* LiCu4B10C10N10I5 (P1, triclinic), gap: HSE06, wavelength: 589, thickness: 500: an independent-particle absorption spectrum with spin-orbit coupling (r²SCAN, with HSE06's shift) calculated height of the onset of absorption above the band gap with spin-orbit coupling 0.00 eV, refractive index at 589 nm with spin-orbit coupling 2.01, birefringence at 589 nm with spin-orbit coupling 0.048